We ran PET-OMat, harmonic, at constant volume, on a structure that the potential relaxed and DFT didn't on Rh2BaSiS6 (C2, No. 5) and found that its lattice specific heat Cv at 298 K (harmonic phonons, ML potential) is 220 J/(mol K).

We ran PET-MAD, harmonic, on a structure that the potential relaxed and DFT didn't on CuSrSb2O5 (P-3, No. 147) and found that its MLIP ratio of the top to the bottom of the first phonon gap (1 if gapless) is 1.05, its ZPE (MLIP) is 61.7 meV atom⁻¹ and its MLIP vibrational entropy S_vib at 298 K is 210.6 J/(mol K).

When ZnRh2Cd (Fm-3m, No. 225) is calculated with PBEsol+DMFT, the linear specific heat coefficient γ is 6.368 mJ/(mol K²).

We ran r2SCAN on PtPdV2 (P4/mmm, No. 123) and found that its convex hull distance ΔE_hull is 59 meV atom⁻¹, its cohesive energy per atom is 5.22 eV per atom, its D(EF) is 0.91 per eV per atom, its unrenormalized Sommerfeld coefficient γ0 is 8.56 mJ/(mol K²), its calculated density is 11.79 g/cm3 and its formation energy E_f calculated with spin–orbit coupling (SOC) is -0.434 eV per atom.